Simulation summary

compound & space group & method & energy width ΔE of the hyperbolic window [eV] & average interband dielectric loss factor ε″ over the 800–2500 nm band \\
\hline
CaAu4Ga2Sn & R-3m & DFT (r2SCAN) & 0.09 & 45 \\
Sr2Ag3InGa4 & P-4m2 & DFT (r2SCAN) & 0.00 & 36 \\
PtLa$_4$ & I4/m & DFT (r2SCAN) & 0.00 & 47 \\
AgCuPt$_2$ & R3m & DFT (r2SCAN) & 0.00 & 32 \\